Simulation summary

| Formula | Space group | Functional | Pressure coefficient of the mean refractive index [10⁻³ per GPa] | Stress-optical constant C_max [per TPa] | Largest longitudinal-mode acousto-optic figure of merit [10⁻¹⁵ s³/kg] | Maximum Brillouin figure of merit n⁷p²/(ρv) [10⁻⁹ m² s/kg] |
|---|---|---|---|---|---|---|
| Ba₃PCl₃ | Pm3̄m | r²SCAN | 29.92 | 44.91 | 44.97 | 1408.7 |